DFT results

crystal  symmetry  method  remark  total magnetic moment [μB per formula unit]
Ge38Sb7AsI8  R3  HSEsol  -  0.00
PbFe3  Fm-3m  RPBE  another spin order may be lower  6.92
MgNi6Si4  P-6m2  DFT-r2SCAN  -  0.00
CoSnCl6  R-3  DFT-HSE06  another spin order may be lower  3.00
VSn2  P6222  DFT-r2SCAN  other calculations of this phase find no net moment  1.00
full-Heusler SnMnRh2  -  B3LYP  -  5.14
LiYTe2  C2/m  DFT-HSE06  -  0.00
IrFe5  C2/m  DFT-HSE06  another spin order may be lower  15.71